Computed values

Cr3Si5B in Pmmm, no. 47 / r2SCAN meta-GGA / unit cell volume (36 atoms) 393.1 Å³
Na2TlPS4 in I-42m, no. 121 / r2SCAN meta-GGA / unit cell volume (Z = 2) 399.4 Å³
PdTeICl in P-1 / rev-vdW-DF2 / unit cell volume (Z = 2) 213.0 Å³
PtNiAs in P4/nmm / DFT (PBEsol) / unit cell volume (6 atoms) 84.05 Å³
VPd5 in Cmmm, no. 65 / HSE06 hybrid DFT / unit cell volume 178.7 Å³ / number of atoms in the cell 12 / volume per atom 14.89 Å³
HfTaSi in Ima2, no. 46 / DFT (PBEsol) / unit cell volume (Z = 4) 202.3 Å³
2H-LiTaS2 in P63/mmc, no. 194 / r2SCAN meta-GGA / unit cell volume (Z = 2) 125.4 Å³ / volume per atom 15.67 Å³
Ga2Al3P5 in R3m / DFT-LDA / unit cell volume (hexagonal axes) 598.7 Å³ / number of atoms in the cell 30 / volume per atom 19.96 Å³
Sn2TeSe2 in Immm, no. 71 / r2SCAN+rVV10 / unit cell volume (Z = 2) 289.0 Å³
lead sesquioxide in P21/c, no. 14 / DFT (PBE) / unit cell volume (20 atoms) 325.9 Å³
Zr5IrCu4 in P4/mmm, no. 123 / r2SCAN meta-GGA / unit cell volume 174.5 Å³ / number of atoms in the cell 10
LiCaSi2 in Pnma, no. 62 / r2SCAN+rVV10 / unit cell volume (Z = 4) 319.8 Å³ / volume per atom 19.99 Å³
Rb2PdF2IBr in Pm, no. 6 / r2SCAN meta-GGA / unit cell volume 201.3 Å³ / number of formula units Z 1 / volume per atom 28.75 Å³
VNb in Fd-3m, no. 227 / BEEF-vdW / unit cell volume 254.5 Å³ / number of formula units Z 8
ordered In0.5Ga0.5 in Cmmm, no. 65 / PET-OMat-S (machine-learned potential) / unit cell volume 93.24 Å³ / number of atoms in the cell 4 / volume per atom 23.31 Å³
Rh2CuAl3 in P2/m / r2SCAN meta-GGA / unit cell volume 79.11 Å³ / number of formula units Z 1
CuRuTaO6 in P42nm, no. 102 / r2SCAN meta-GGA / unit cell volume (Z = 2) 195.7 Å³
β-GaAlO3 / DFT (PBEsol) / unit cell volume 198.9 Å³ / number of atoms in the cell 20 / volume per atom 9.945 Å³
CaLa2NbO6 in P21/c, no. 14 / DFT (PBE) / unit cell volume (Z = 2) 289.8 Å³ / volume per atom 14.49 Å³
CoAgCuIn in P3m1, no. 156 / MACE-MPA-0 (machine-learned potential) / unit cell volume 207.2 Å³ / number of atoms in the cell 12
Zn2SnSiO6 in R3, no. 146 / vdW-DF / unit cell volume (hexagonal axes) 328.4 Å³ / number of formula units Z 3
scheelite SrWO4 in I41/a / revPBE / unit cell volume (Z = 4) 380.4 Å³ / volume per atom 15.85 Å³
gadolinium oxyselenide in I4/mmm, no. 139 / DFT (PBEsol) / unit cell volume (Z = 2) 176.8 Å³ / volume per atom 17.68 Å³
CuZnAs in F-43m, no. 216 / HSE06 hybrid DFT / unit cell volume 204.1 Å³ / number of atoms in the cell 12 / volume per atom 17.01 Å³
YAgF4 in P4/mmm, no. 123 / HSE06 hybrid DFT / unit cell volume 86.92 Å³ / number of formula units Z 1 / volume per atom 14.49 Å³
ordered RhCd0.5Hg1.5 in Cmmm, no. 65 / MS0 / unit cell volume 211.7 Å³ / number of atoms in the cell 12
Li5NS in I41md, no. 109 / r2SCAN+rVV10 / unit cell volume (Z = 4) 296.8 Å³
HgCd2Te2Se in Cm / r2SCAN+rVV10 / unit cell volume (Z = 2) 390.0 Å³
CdRhNiPb in F-43m, no. 216 / DFT (PBEsol) / unit cell volume 261.2 Å³ / number of atoms in the cell 16
NaPt2CrO6 in P63/mcm, no. 193 / r2SCAN+U / unit cell volume 278.2 Å³ / number of formula units Z 2
PdPtCd4Zn2 in Pmm2, no. 25 / PET-OMAD-S (machine-learned potential) / unit cell volume (Z = 1) 134.1 Å³
Au2In3Sn in R3m / PET-OMAD-S (machine-learned potential) / unit cell volume (hexagonal axes, 18 atoms) 425.4 Å³